Simulation summary

compound & space group & system & method & remark & result \\
\hline
kieserite-type MnSeO4·H2O & - & - & r2SCAN+U & - & C46 5.9 GPa \\
Bi1 Ge2 La6 Se3 & C2/m & - & r2SCAN+rVV10 & - & Bi quadrupolar coupling magnitude 53.3 MHz; position of the highest-frequency peak in the bismuth NQR spectrum 8.36 MHz \\
TbYSe2 & R-3m & - & isotropic Eliashberg theory in PBEsol & - & Tc (isotropic Migdal–Eliashberg) 3.2 K \\
strontium indium oxide & Fd-3m & - & DFT (r2SCAN) & - & electron–LO-phonon coupling constant αe 1.29; e⁻ polaron binding energy 84 meV; electron polaron mass 0.39 m_e; average longitudinal optical (LO) phonon energy 64 meV \\
Y6AgAu5 & Cmmm & - & DFT (r2SCAN) & - & free-carrier plasma energy without interband screening 4.81 eV; smallest principal Drude plasma energy ħω_p 4.73 eV; energy of the lowest-lying plasmon 11.94 eV; LSPR quality factor −ε′/ε″ (λ = 633 nm) 0.67; solar-weighted absorptance of an optically thick sample 38 %; daylight transmittance of a 10 nm film 55 % \\
MgScPdNi & F-43m & - & SOGGA & - & minimum optical phonon frequency ω_min at the Γ point (imaginary modes negative) 119.1 cm^-1 \\
Ge1 Mg1 Pt5(100) & P4/mmm & outermost layer a half layer of MgPt2, subsurface Pt3Ge & DFT (r2SCAN) & - & azimuthally averaged tensile surface stress 1.8 N/m \\
orthorhombic LaScO3(100)/bcc W(110) interface & - & - & r2SCAN+rVV10 & carriers leaked into the film; this method missed its lab check & out-of-plane ε∞ of the film 4.65 \\
rock-salt GaN & Fm-3m & -3% biaxial strain in the (111) plane, other dimensions held & DFT (r2SCAN) & - & minimum optical phonon frequency ω_min at the Γ point (imaginary modes negative) 331.2 cm^-1 \\
La1 O8 Ta1 Ti2 & I-4m2 & - & DFT (r2SCAN) & - & atomic volume 13 Å3/atom \\
As2 Cr2 Eu1 & I4/mmm & - & DFT (r2SCAN) & - & plasma frequency 2.77 eV; root mean square (RMS) electron velocity on the Fermi surface 2.93 ×10⁵ m/s; product of electrical resistivity ρ and carrier mean free path λ 19.8 ×10⁻¹⁶ Ω m²; lowest plasma frequency ωp 1.99 eV; max. plasma freq. 3.09 eV; ρλ along the most favorable axis 15.9 ×10⁻¹⁶ Ω m² \\
amorphous As-Ge-Te-Se (28 at.% Ge, 23 at.% Te and 20 at.% Se, balance As) & - & - & r2SCAN+rVV10 & a learned potential made the glass & density 4.913 g/cc; Young's modulus of elasticity 23.747 GPa; average coordination number 2.850; average bond length d_avg 2.521 angstrom; formation energy E_f 0.003 eV atom⁻¹ \\